Calculated properties

Task: estimate the r2SCAN result for LiMgCl3 [C2/m].
Answer: mean Bader basin volume (Li) 3.7 Å³, mean Bader basin volume (Mg) 5.5 Å³ and mean Bader basin volume (Cl) 31.0 Å³

Q: What does r2SCAN give for YAg2Zn2 [I4/mmm]?
A: The plasma frequency is 6.14 eV, the rms Fermi velocity is 7.59 ×10⁵ m/s, the resistivity times mean free path is 10.3 ×10⁻¹⁶ Ω m², the lowest plasma frequency is 6.07 eV, the highest plasma frequency is 6.18 eV and the resistivity times mean free path along best axis is 9.89 ×10⁻¹⁶ Ω m².

Task: estimate the HSE06 + spin-orbit coupling result for holes in SrV2O2F8 [C2/m] (remark: The holes are so heavy that they may hop rather than move in bands, which the calculation assumes).
Answer: Seebeck coefficient at 300 K (doping 1e+18 per cm³) 811 μV/K, Seebeck coefficient at 300 K (doping 1e+19 per cm³) 613 μV/K, Seebeck coefficient at 300 K (doping 1e+20 per cm³) 414 μV/K and Seebeck coefficient at 300 K (doping 1e+21 per cm³) 217 μV/K

Task: estimate the r²SCAN+rVV10 result for Pm-3m RuAl(100) on Pa-3 PtP2(100) (remark: this method failed a lab check: work of separation).
Answer: work of separation 4.93 J/m²